Calculated properties

With r2SCAN+rVV10, we obtain for Bi8CsW60Zr8 (space group #65) an average volume per atom of 18.3 Å³ per atom.
Calculations on Sc2Se4Zn spinel with r²SCAN yield an average volume per atom of 23.8 Å³ per atom.